r2SCAN gives Mg3CuZn2 [Cmmm, orthorhombic] a density of 4.47 g/cm³. r2SCAN predicts that Ti6C2O [P42/mnm, tetragonal] has a density of 4.73 g/cm³, an energy above competing phases of 4 meV/atom, a cohesive energy of 6.31 eV/atom and a states at Fermi level of 0.50 per eV per atom. r2SCAN predicts that ordered CdTe0.25S0.75 [P-43m, cubic] has a density of 5.06 g/cm³, an energy above competing phases of 34 meV/atom and a cohesive energy of 2.64 eV/atom. r2SCAN+rVV10 predicts that amorphous 44.9In2O3-55.1SnO2 (mol%) (remark: a learned potential made the glass) has a density of 6.795 g/cm³, a Young's modulus of 122.098 GPa, a mean coordination of the cations of 5.739, a mean bond length of 2.124 Å and a formation energy of -1.780 eV/atom. r2SCAN predicts that Cd2SeS [P3m1] has a density of 5.15 g/cm³, an energy above competing phases of 8 meV/atom and a cohesive energy of 2.69 eV/atom. r2SCAN+U predicts that CaMn2GeN4 [I-42m, tetragonal] has a density of 4.93 g/cm³ and an energy above competing phases of 67 meV/atom. r2SCAN predicts that Ba5Cu40P20Cl [I4/m, tetragonal] (treated as non-magnetic) has a density of 6.34 g/cm³, a cohesive energy of 3.88 eV/atom and a states at Fermi level of 0.276 per eV per atom. r2SCAN+rVV10 predicts that amorphous Zn58Sn26In16 oxide (remark: a learned potential made the glass) has a density of 6.12 g/cm³. r2SCAN gives orthorhombic HoCrO3 a density of 8.17 g/cm³ and an energy above competing phases of -60 meV/atom. r2SCAN predicts that CuAu2NbTeSe3 [Cm, monoclinic] has a density of 7.10 g/cm³, an energy above competing phases of 56 meV/atom and a cohesive energy of 3.81 eV/atom. r2SCAN gives BaLaPb6 [P4/mmm, tetragonal] a density of 9.94 g/cm³, an energy above competing phases of 14 meV/atom, a cohesive energy of 3.36 eV/atom and a states at Fermi level of 0.66 per eV per atom. r2SCAN gives LaYIrO5 [C2/m, monoclinic] a density of 7.22 g/cm³ and a cohesive energy of 6.36 eV/atom. r2SCAN gives Ca2Ni4Ga3Si [P-4m2, tetragonal] a density of 5.72 g/cm³. When LiInS2 (Pna21) is measured, the density is 3.52 g/cm³ (single crystal, as-grown, yellowish). r2SCAN gives LiInS2 [Pna21] a density of 3.37 g/cm³, an energy above competing phases of -63 meV/atom and a cohesive energy of 3.61 eV/atom. r2SCAN+rVV10 gives amorphous 36.1Al2O3-63.9TiO2 (mol%) (remark: a learned potential made the glass) a density of 3.532 g/cm³, a Young's modulus of 137.392 GPa, a mean coordination of the cations of 5.090, a mean bond length of 1.879 Å and a formation energy of -3.253 eV/atom. r2SCAN predicts that Sr2PdAg3Sn4 [P-4m2, tetragonal] has a density of 7.17 g/cm³.